According to r2SCAN+rVV10, SrAu2GeS4 (I222) has a cell volume (Z = 2) of 377.8 Å³.

At the r2SCAN+rVV10 level, trigonal RbTbGeBr6 (P312) shows a conventional cell volume of 327.7 Å³ and a number of formula units Z of 1.

According to DFT (r2SCAN), Zr3ScCd4 (I4mm) has a unit cell volume of 351.8 Å³ and a number of atoms in the cell of 16.

At the rVV10 level, rhombohedral La2SeF2Cl2 (R-3m) shows a unit cell volume (hexagonal axes, 21 atoms) of 480.3 Å³ and a volume per atom of 22.87 Å³.

At the PBE+D3(BJ) level, rhombohedral perovskite lanthanum aluminate shows a unit-cell volume (hexagonal axes) of 328.8 Å³ and a number of atoms in the cell of 30.

At the SG4 level, Sc2SnO2 (I4/mmm) shows a conventional cell volume (Z = 2) of 166.7 Å³.

At the DFT (r2SCAN) level, TaGa3 (I4/mmm) shows a cell volume of 124.4 Å³ and a number of atoms in the cell of 8.

At the r2SCAN+rVV10 level, hexagonal NbNiCuAl (P6_3mc) shows a conventional cell volume (8 atoms) of 109.4 Å³ and a volume per atom of 13.68 Å³.

At the PBE+D3(BJ) level, trigonal TiSnSe4 (P3m1) shows a cell volume V of 141.1 Å³, a number of formula units Z of 1 and a volume per atom of 23.52 Å³.

According to r2SCAN+SOC, tetragonal Y3PdAg2 (P4/mmm) has a unit-cell volume of 137.9 Å³ and a number of formula units Z of 1.

At the DFT-PBE level, monoclinic La2ScLuO6 (Pm) shows a unit cell volume (10 atoms) of 146.9 Å³.

At the DFT-PBEsol level, MgScAg2 (Fm-3m) shows a volume of the unit cell of 294.7 Å³ and a number of formula units Z of 4.

According to PBE+D3, trigonal HgCd2Te3 (P3m1) has a unit-cell volume (6 atoms) of 207.8 Å³.

According to r2SCAN+rVV10, monoclinic CdGa2Te2Se2 (C2) has a conventional cell volume (14 atoms) of 402.6 Å³.

At the DFT (r2SCAN) level, monoclinic Cd2Sn2AsP3 (C2) shows a unit-cell volume of 418.9 Å³ and a number of formula units Z of 2.

At the SCAN level, orthorhombic VTiSi2 (Pmmm) shows a unit cell volume of 54.75 Å³ and a number of formula units Z of 1.